With AM05, we obtain for Mn2PtGe in P4/mmm, no. 123 (remark: other calculations of this phase find no net moment) a magnetic moment per formula unit of 5.18 μB.
Calculations on LaAgOTe in P4/nmm, no. 129 with r2SCAN+rVV10 yield a magnetic moment per formula unit of 0.00 μB.